First-principles data

| compound | symmetry | method | remark | result |
|---|---|---|---|---|
| monoclinic Bi2InPt2 | P21/m | r²SCAN | metallic, and in good metals electrons carry most of the heat | B/G 4.19; P-wave velocity V_P 2.73 km s⁻¹; transverse sound velocity 1.16 km s⁻¹; mean sound velocity v_m 1.31 km s⁻¹; Debye temperature T_D 133 K; glass limit of κ_lat 0.33 W/m-K |
| triclinic AgP15 | P-1 | r2SCAN+rVV10 | - | C11 50.1 GPa; C12 34.7 GPa; C13 10.4 GPa; C22 137 GPa; C23 18.0 GPa; C33 37.2 GPa |
| monoclinic CuS3ScSn | P21/m | r2SCAN shifted to the HSE06 gap | - | n(589 nm) at 41° from the a axis 3.36; principal refractive index at 589 nm (axis inclined 25° to c) 3.47; refractive index at 589 nm for light polarized along b 3.49 |
| rhombohedral CoGe2Sr | R-3m | r²SCAN | - | ε″ (interband, 3 eV) 6.8; ε″ (interband, 5 eV) 10 |
| monoclinic AgCl6Cs3K2 | C2/m | HSE | - | calculated band gap 4.77 eV |
| monoclinic In3La2Pd2 | C2/m | r²SCAN | - | elastic shear modulus 24.1 GPa; Young's modulus 65.5 GPa; Poisson's ratio 0.36; density ρ 8.22 g/cc; hydrostatic bulk modulus 74.8 GPa; universal anisotropic index 0.92 |
| rhombohedral CsRhSe2 | R-3m | GGA-PBEsol | - | E_f -0.70 eV per atom |
| trigonal F6FrRbTe | P3 | r²SCAN | - | principal EFG component V_zz at the Te site -21.8 ×10²¹ V/m²; asymmetry parameter of the electric field gradient at Te 0.00 |